Calculated properties

[TM] BaPtGa3 (I4mm): unit cell volume (Z = 2) = 212.3 Å³
[HSE06 hybrid DFT] NaBaAgVSe4 (I-4): unit cell volume (16 atoms) = 446.4 Å³
[DFT (PBE)] ScSn2BiO6 (Imm2): unit cell volume = 309.2 Å³, number of formula units Z = 2
[r2SCAN+rVV10] La3YBi5 (P6_3/mcm): unit cell volume (Z = 2) = 563.9 Å³, volume per atom = 31.33 Å³
[BEEF-vdW] Cd3Ga3Sb3SeS2 (Cm): unit cell volume (24 atoms) = 703.2 Å³, volume per atom = 29.30 Å³
[DFT (PBE)] ZrTi2Nb2N5 (Imm2): unit cell volume (Z = 2) = 212.3 Å³
[r2SCAN+D3(BJ)] N (Pa-3) (remark: doubtful: two programs disagree under rev-vdW-DF2): unit cell volume (8 atoms) = 158.0 Å³, volume per atom = 19.75 Å³
[DFT-LDA] Cs2Cd2SPo2 (C2/m): unit cell volume (Z = 2) = 516.0 Å³
[MACE-MPA-0 (machine-learned potential)] C15 MgZn2: unit cell volume = 398.1 Å³, number of atoms in the cell = 24, volume per atom = 16.59 Å³
[DFT (PBEsol)] anti-K2NiF4-type Ba4Sb2O: unit cell volume = 499.2 Å³, number of formula units Z = 2
[GFN1-xTB (tight binding)] W2Mo2Se7Te (Pm): unit cell volume = 232.6 Å³, number of atoms in the cell = 12
[DFT (PBEsol)] Tl2Cu2HfS4 (C2/m): unit cell volume = 361.7 Å³, number of formula units Z = 2
[MEAM (force field)] Fe4CoNi (Amm2): unit cell volume (Z = 2) = 139.5 Å³
[rev-vdW-DF2] Mg2Sc2Cu3Zn (P-4m2): unit cell volume (8 atoms) = 131.0 Å³, volume per atom = 16.38 Å³
[MACE-MPA-0 (machine-learned potential)] Li3Ag3Sb2O8 (R3): unit cell volume (hexagonal axes, 48 atoms) = 672.6 Å³
[optB86b-vdW] TaNbS2Br2 (Cm): unit cell volume = 530.6 Å³, number of atoms in the cell = 24
[r2SCAN meta-GGA] SrO2 (Pa-3): unit cell volume (12 atoms) = 191.7 Å³
[MACE-MPA-0 (machine-learned potential)] SbGa4As5 (Cm): unit cell volume = 498.9 Å³, number of formula units Z = 2
[DFT (PBEsol)] Ti2CrN3 (Immm): unit cell volume (12 atoms) = 107.9 Å³, volume per atom = 8.996 Å³
[r2SCAN+D3(BJ)] SnCdO2 (P4mm): unit cell volume (Z = 1) = 66.80 Å³
[r2SCAN meta-GGA] Co2NiAl3 (Cmcm): unit cell volume = 277.9 Å³, number of atoms in the cell = 24
[r2SCAN meta-GGA] KCr6Te8 (P-3): unit cell volume (Z = 1) = 399.9 Å³, volume per atom = 26.66 Å³
[MACE-MPA-0 (machine-learned potential)] Ga3BP4 (Amm2): unit cell volume = 294.7 Å³, number of formula units Z = 2
[DFT (PBEsol)] Cd4Mg6TeS3Se6 (Pm): unit cell volume = 529.7 Å³, number of formula units Z = 1